Computed values

| crystal | symmetry | case | functional | result | measured |
|---|---|---|---|---|---|
| NiMn5V6 | Immm, #71 | - | r²SCAN | energy above the hull (EAH) 46 meV/atom; cohesive energy (E_coh) 4.24 eV per atom; DOS at E_F 0.63 per eV per atom; bare Sommerfeld coefficient 17.8 mJ/(mol K²); ρ_calc 6.79 g cm⁻³ | - |
| WTa5As2 | Immm, #71 | - | r²SCAN | energy above the hull (EAH) 99 meV/atom; cohesive energy (E_coh) 6.98 eV per atom; DOS at E_F 0.63 per eV per atom; bare Sommerfeld coefficient 11.84 mJ/(mol K²); ρ_calc 14.56 g cm⁻³; heat of formation with spin-orbit effects included -0.303 eV per atom | - |
| Al4SrSb2O12 | I4/m, #87 | - | r²SCAN | isochoric heat capacity C_V at T = 50 K 32 J/(mol K); isochoric heat capacity C_V at T = 100 K 93 J/(mol K); isochoric heat capacity C_V at T = 200 K 232 J/(mol K); isochoric heat capacity C_V at T = 298 K 323 J/(mol K); isochoric heat capacity C_V at T = 600 K 426 J/(mol K); isochoric heat capacity C_V at T = 1000 K 456 J/(mol K) | - |
| WVS3Se | P3m1, #156 | - | PBEsol+DMFT | Sommerfeld coefficient γ 12.540 mJ/(mol K²) | - |
| Ti4Ge3Si | P21/m, #11 | - | r²SCAN | isochoric heat capacity C_V at T = 50 K 26.4 J/(mol K); isochoric heat capacity C_V at T = 100 K 91.2 J/(mol K); isochoric heat capacity C_V at T = 200 K 157.6 J/(mol K); isochoric heat capacity C_V at T = 298 K 178.4 J/(mol K); isochoric heat capacity C_V at T = 600 K 193.6 J/(mol K); isochoric heat capacity C_V at T = 1000 K 197.6 J/(mol K) | - |
| Y3Ga2Sn3 | Cmcm | - | r²SCAN | energy above the hull (EAH) 43 meV/atom; cohesive energy (E_coh) 4.18 eV per atom; DOS at E_F 0.29 per eV per atom; bare Sommerfeld coefficient 5.52 mJ/(mol K²); ρ_calc 6.57 g cm⁻³; heat of formation with spin-orbit effects included -0.701 eV per atom | - |
| LiUNpSe4 | Imma | - | r²SCAN+rVV10 | energy above the hull (EAH) 38 meV/atom; cohesive energy (E_coh) 4.93 eV per atom; DOS at E_F 0.18 per eV per atom; bare Sommerfeld coefficient 2.94 mJ/(mol K²); ρ_calc 6.49 g cm⁻³ | - |
| Nb3Se | Pm-3n, #223 | - | PBEsol+DMFT | Sommerfeld coefficient γ 7.272 mJ/(mol K²) | - |
| Li2NaCs2I5 | C2/m, #12 | - | r²SCAN+rVV10 | isochoric heat capacity C_V at T = 50 K 151 J/(mol K); isochoric heat capacity C_V at T = 100 K 198 J/(mol K); isochoric heat capacity C_V at T = 200 K 231 J/(mol K); isochoric heat capacity C_V at T = 298 K 240 J/(mol K); isochoric heat capacity C_V at T = 600 K 247 J/(mol K); isochoric heat capacity C_V at T = 1000 K 249 J/(mol K) | - |
| Al2Ca3GeAs | Imm2, #44 | - | a learned potential, harmonic, on a structure that the potential relaxed and DFT didn't | upper-to-lower edge frequency ratio of the lowest phonon band gap (machine-learning potential, 1 if no gap) 1.17; zero-point energy from a machine-learned potential 32.2 meV/atom; harmonic lattice entropy at 298 K from ML force field phonons 231.7 J/(mol K) | - |
| AlHfTi6 | P-6m2, #187 | - | PBEsol+DMFT | Sommerfeld coefficient γ 21.176 mJ/(mol K²) | - |
| In3Rh4Nb | I4/mmm, #139 | - | ab initio molecular dynamics (r²SCAN, at a learned potential's melting point) | enthalpy of fusion from ab initio molecular dynamics 212.0 kJ/mol; (V_liquid − V_solid)/V_solid at T_m 10.8 %; solid-phase volume V_s at the calculated T_m (AIMD) 17.42 Å^3/atom; melt density from ab initio molecular dynamics at the calculated melting temperature 9.13 g cm⁻³; AIMD mean atomic diffusivity in the liquid at the calculated T_m 1.3 10⁻⁵ cm²/s; AIMD density of states at the Fermi level of the liquid at the calculated melting point 0.63 per eV and atom | - |
| Al2PtSrSi | I4mm, #107 | - | r²SCAN | energy above the hull (EAH) 0.0 meV/atom; cohesive energy (E_coh) 4.70 eV per atom; DOS at E_F 0.34 per eV per atom; bare Sommerfeld coefficient 4.00 mJ/(mol K²); ρ_calc 6.17 g cm⁻³; heat of formation with spin-orbit effects included -0.831 eV per atom | - |
| CaAu10Zn2 | Fmmm | - | r²SCAN | energy above the hull (EAH) 22 meV/atom; cohesive energy (E_coh) 3.29 eV per atom; DOS at E_F 0.27 per eV per atom; bare Sommerfeld coefficient 8.2 mJ/(mol K²); ρ_calc 14.9 g cm⁻³; heat of formation with spin-orbit effects included -0.274 eV per atom | - |
| Co2ZnGe | P4/mmm | - | r²SCAN | energy above the hull (EAH) 78 meV/atom; cohesive energy (E_coh) 3.70 eV per atom; DOS at E_F 0.39 per eV per atom; bare Sommerfeld coefficient 3.64 mJ/(mol K²); ρ_calc 9.16 g cm⁻³ | - |
| YMg3Al8 | P3m1 | - | r²SCAN | energy above the hull (EAH) 5 meV/atom; cohesive energy (E_coh) 3.33 eV per atom; DOS at E_F 0.31 per eV per atom; bare Sommerfeld coefficient 8.6 mJ/(mol K²); ρ_calc 2.78 g cm⁻³ | - |
| K2ZnH4 | Pnma | - | r²SCAN | S_vib(50 K) 20.3 J/(mol K); S_vib(100 K) 56.7 J/(mol K); S_vib(200 K) 112.0 J/(mol K); S_vib(298 K) 152.6 J/(mol K); S_vib(600 K) 242.2 J/(mol K); S_vib(1000 K) 319.9 J/(mol K) | - |
| ZnPt4Pd4 | I4/mmm, #139 | - | r²SCAN | energy above the hull (EAH) 23 meV/atom; cohesive energy (E_coh) 4.68 eV per atom; DOS at E_F 1.12 per eV per atom; bare Sommerfeld coefficient 23.85 mJ/(mol K²); ρ_calc 15.74 g cm⁻³; heat of formation with spin-orbit effects included -0.167 eV per atom | - |
| Sc2GeSi | P21/m | - | r²SCAN | energy above the hull (EAH) 8 meV/atom; cohesive energy (E_coh) 5.02 eV per atom; DOS at E_F 0.46 per eV per atom; bare Sommerfeld coefficient 4.36 mJ/(mol K²); ρ_calc 4.27 g cm⁻³ | - |
| MoN2 | P-6m2, #187 | - | r²SCAN | S_vib(50 K) 0.6 J/(mol K); S_vib(100 K) 3.6 J/(mol K); S_vib(200 K) 16.2 J/(mol K); S_vib(298 K) 30.9 J/(mol K); S_vib(600 K) 69.6 J/(mol K); S_vib(1000 K) 104.1 J/(mol K) | - |
| Ba3ZnTe2O9 | P-3m1 | - | r²SCAN | energy above the hull (EAH) 88 meV/atom; cohesive energy (E_coh) 4.60 eV per atom; DOS at E_F 0.018 per eV per atom; bare Sommerfeld coefficient 0.6 mJ/(mol K²); ρ_calc 6.75 g cm⁻³; heat of formation with spin-orbit effects included -2.074 eV per atom | - |
| ScRhGa | Pnma | - | r²SCAN | energy above the hull (EAH) 27 meV/atom; cohesive energy (E_coh) 5.03 eV per atom; DOS at E_F 0.65 per eV per atom; bare Sommerfeld coefficient 4.62 mJ/(mol K²); ρ_calc 7.11 g cm⁻³ | - |
| TiZr | P-6m2, #187 | 3/3 superlattice | PBEsol+DMFT | Sommerfeld coefficient γ 4.428 mJ/(mol K²) | - |
| SnAlAsO4 | Pmc21, #26 | - | PET-MAD, harmonic, at constant volume, on a structure that the potential relaxed and DFT didn't | harmonic heat capacity at 298 K by a learned potential 131.6 J/(mol K) | - |
| Ir3Si4 | Pnma, #62 | - | r²SCAN | energy above the hull (EAH) 0.0 meV/atom; cohesive energy (E_coh) 6.43 eV per atom; DOS at E_F 0.11 per eV per atom; bare Sommerfeld coefficient 1.82 mJ/(mol K²); ρ_calc 11.27 g cm⁻³; heat of formation with spin-orbit effects included -0.686 eV per atom | density 11.36 g/cm³ (Rh3Si4 type, powder, X-ray density) |
| Ag4PdCa | F-43m, #216 | - | r²SCAN | energy above the hull (EAH) 73 meV/atom; cohesive energy (E_coh) 3.13 eV per atom; DOS at E_F 0.26 per eV per atom; bare Sommerfeld coefficient 3.72 mJ/(mol K²); ρ_calc 8.34 g cm⁻³ | - |
| Mn12Zr | C2, #5 | - | r²SCAN | energy above the hull (EAH) 52 meV/atom; cohesive energy (E_coh) 3.41 eV per atom; DOS at E_F 0.53 per eV per atom; bare Sommerfeld coefficient 16.1 mJ/(mol K²); ρ_calc 6.41 g cm⁻³ | - |
| IrRhCo | Imm2, #44 | - | r²SCAN | energy above the hull (EAH) 86 meV/atom; cohesive energy (E_coh) 5.70 eV per atom; DOS at E_F 1.24 per eV per atom; bare Sommerfeld coefficient 8.73 mJ/(mol K²); ρ_calc 15.02 g cm⁻³; heat of formation with spin-orbit effects included 0.050 eV per atom | - |
| Al5Ni3PtIr | P4mm, #99 | biaxial ε_∥ = -1.2%, (001) plane | PBEsol+DMFT | Sommerfeld coefficient γ 9.08 mJ/(mol K²) | - |
| AlZn7Ca2 | P-4m2, #115 | - | r²SCAN | energy above the hull (EAH) 19 meV/atom; cohesive energy (E_coh) 2.08 eV per atom; DOS at E_F 0.40 per eV per atom; bare Sommerfeld coefficient 9.4 mJ/(mol K²); ρ_calc 5.03 g cm⁻³ | - |
| Co3FeSi4 | R3, #146 | - | r²SCAN | energy above the hull (EAH) 10 meV/atom; cohesive energy (E_coh) 5.12 eV per atom; DOS at E_F 0.23 per eV per atom; bare Sommerfeld coefficient 4.32 mJ/(mol K²); ρ_calc 6.71 g cm⁻³ | - |
| VTa2F12 | P-1, #2 | - | r²SCAN+U+rVV10 | isochoric heat capacity C_V at T = 50 K 76 J/(mol K); isochoric heat capacity C_V at T = 100 K 160 J/(mol K); isochoric heat capacity C_V at T = 200 K 256 J/(mol K); isochoric heat capacity C_V at T = 298 K 303 J/(mol K); isochoric heat capacity C_V at T = 600 K 352 J/(mol K); isochoric heat capacity C_V at T = 1000 K 366 J/(mol K) | - |